Simulation summary

| Compound | Symmetry | Functional | Average atomic basin volume of scandium from Bader analysis [Å^3] | Average atomic basin volume of niobium from Bader analysis [Å^3] | Average atomic basin volume of silicon from Bader analysis [Å^3] |
|---|---|---|---|---|---|
| orthorhombic Nb<sub>3</sub>Sc<sub>2</sub>Si<sub>3</sub> | Amm2 | r²SCAN | 11.6 | 17.0 | 21.4 |